Cs2SnS3 (No. 12) was studied in r2SCAN+rVV10, where its bulk modulus equals 17 GPa. ZrVO4 (P21/c) was studied in r2SCAN+U, where its nearest neighbours (V–O) equals 1.90 Å and its nearest neighbours (Zr–O) equals 2.05 Å. Within r2SCAN+rVV10, Ba2In2O5(100) (Ima2) with a ThSe(100) (Fm-3m) overlayer is found to have a shortest distance across of 1.98 Å. Cs3Ag2CdCl9 (No. 164) was studied in r2SCAN+rVV10, where its mean Bader charge (Cs) equals 0.87 e, its mean Bader charge (Ag) equals 0.84 e, its mean Bader charge (Cd) equals 1.21 e and its mean Bader charge (Cl) equals -0.61 e. SrTcF6 (No. 166) was studied in r2SCAN, where its hole mass (in the ab plane) equals 12 m_e and its hole mass (along c) equals 27 m_e. Within SCAN, Sc9Al3N2 (P-3m1) is found to have a calculated band gap of 0.0 eV. ZrTiAl (No. 194) was studied in r2SCAN, where its colour CIELAB (L*) equals 77, its colour CIELAB (a*) equals 0.00, its colour CIELAB (b*) equals 1 and its colour CIELAB (C*) equals 1. Within r2SCAN+rVV10, Na2TiSb2Se6 (No. 12) is found to have a distance to the next valence band of 1.35 eV.